Computed values

Calculations on Li2Ni3AlO6 (C2) with r²SCAN+U yield a cell volume of 205.7 Å³ and a number of formula units Z of 2.

With SevenNet-0+D3(BJ) (machine-learned potential), we obtain for AgLaO2 (R-3m) a unit-cell volume (hexagonal axes, Z = 3) of 187.7 Å³.

Calculations on SrCaPd (Pnma) with DFT (r2SCAN) yield a volume of the conventional unit cell (12 atoms) of 357.5 Å³ and a volume per atom of 29.79 Å³.

With hybrid DFT (HSE06), we obtain for ordered GaP0.8As0.2 (I-4m2, no. 119) a unit cell volume (20 atoms) of 416.6 Å³.

Calculations on Hf1 Pt1 S3 Se3 Sn1 (P1, no. 1) with vdW-DF yield a cell volume (9 atoms) of 236.6 Å³ and a volume per atom of 26.29 Å³.

Calculations on Fe3SnGe2 (P6/mmm) with DFT (r2SCAN) yield a unit cell volume (Z = 1) of 94.02 Å³.

Calculations on ordered Ge0.5Si0.5O2 (P21, no. 4) with PET-OMat-S+D3(BJ) (machine-learned potential) yield a volume of the unit cell (12 atoms) of 169.7 Å³.

With DFT (r2SCAN), we obtain for As4 Ba3 Mg2 (C2/m, no. 12) a unit cell volume of 535.5 Å³ and a number of formula units Z of 2.

With DFT (r2SCAN), we obtain for O5 Ta1 Y2 (Pnma, no. 62) a conventional cell volume of 417.6 Å³ and a number of formula units Z of 4.

Calculations on Al3BP4 (R3m) with MACE-MPA-0 (machine-learned potential) yield a unit cell volume (hexagonal axes) of 446.7 Å³, a number of atoms in the cell of 24 and a volume per atom of 18.61 Å³.

Calculations on Mg1 P2 Si1 (Pna21, no. 33) with DFT-LDA yield a unit cell volume of 328.0 Å³ and a number of atoms in the cell of 16.

With DFT (r2SCAN), we obtain for Au5 Li4 (I4/mmm, no. 139) a unit cell volume (18 atoms) of 292.7 Å³.

Calculations on Ge1 Te2 Zn1 (P4/mmm, no. 123) with DFT (PBEsol) yield a unit cell volume of 96.15 Å³ and a number of formula units Z of 1.

Calculations on hexagonal BaZrSe3 (P63/mmc) with MACE-MPA-0 (machine-learned potential) yield a cell volume (Z = 2) of 295.5 Å³.

With DFT (r2SCAN), we obtain for C4 Mo1 Sc2 Ta1 (P2/m, no. 10) a volume of the conventional unit cell of 91.12 Å³ and a number of atoms in the cell of 8.

Calculations on ordered LiI0.5Br0.5 (I-42d, no. 122) with vdW-DF-cx yield a volume of the conventional unit cell of 473.7 Å³ and a number of atoms in the cell of 16.

With DFT (PBE), we obtain for Ge11 Si4 Sn1 (Pm, no. 6) a cell volume of 380.0 Å³ and a number of formula units Z of 1.

Calculations on HfZr2Se6 (P-3m1) with DFT-LDA (remark: doubtful: it relaxed to a cell whose proportions differ from the given one's by over 8%) yield a cell volume (Z = 1) of 199.3 Å³ and a volume per atom of 22.14 Å³.

With DFT (r2SCAN), we obtain for Mo1 N1 Ta1 (P4/nmm, no. 129) a volume of the conventional unit cell (6 atoms) of 73.98 Å³ and a volume per atom of 12.33 Å³.

With HSE06+D3, we obtain for B2 ScPt (Pm-3m, no. 221) a unit cell volume of 33.74 Å³, a number of formula units Z of 1 and a volume per atom of 16.87 Å³.

With DFT (PBEsol), we obtain for H4 Li2 Mg1 (I4/mmm, no. 139) a unit cell volume of 143.8 Å³, a number of formula units Z of 2 and a volume per atom of 10.27 Å³.

Calculations on Au1 Ni1 Pd1 Zn3 (I4/mmm, no. 139) with hybrid DFT (HSE06) yield a unit cell volume of 334.7 Å³ and a number of formula units Z of 4.

With DFT (r2SCAN), we obtain for CaRh4In8 (I4/mmm) a volume of the conventional unit cell of 513.2 Å³ and a number of formula units Z of 2.

With DFT (PBEsol), we obtain for Y6Zn3HgIn2 (I4mm) a cell volume V of 565.1 Å³ and a number of formula units Z of 2.

With DFT (r2SCAN), we obtain for In1 Mg1 Y1 (P-62m, no. 189) a volume of the unit cell (Z = 3) of 228.7 Å³ and a volume per atom of 25.41 Å³.

With r²SCAN+rVV10, we obtain for K1 Mg1 Na1 Se4 Sn1 (C2/c, no. 15) a volume of the unit cell (64 atoms) of 1827 Å³ and a volume per atom of 28.55 Å³.

With r²SCAN+U+rVV10, we obtain for Cr1 Li1 O4 P1 (Fdd2, no. 43) a conventional cell volume of 580.2 Å³, a number of formula units Z of 8 and a volume per atom of 10.36 Å³.

Calculations on Ag1 Co2 Cu1 (Cm, no. 8) with DFT (PBEsol) yield a unit-cell volume of 98.97 Å³ and a number of formula units Z of 2.

Calculations on B4 Gd1 Sc1 (P6/mmm, no. 191) with DFT (r2SCAN) yield a conventional cell volume (Z = 1) of 67.20 Å³ and a volume per atom of 11.20 Å³.

With DFT (r2SCAN), we obtain for B2 Ba1 Se6 (Cmce, no. 64) a unit cell volume (Z = 4) of 924.8 Å³.

Calculations on Al2 As1 Sb1 (P3m1, no. 156) with DFT (r2SCAN) yield a unit cell volume of 104.4 Å³ and a number of formula units Z of 1.

Calculations on Ag1 Al4 Co1 Rh2 (R-3m, no. 166) with DFT (PBEsol) yield a unit cell volume (hexagonal axes) of 321.0 Å³ and a number of atoms in the cell of 24.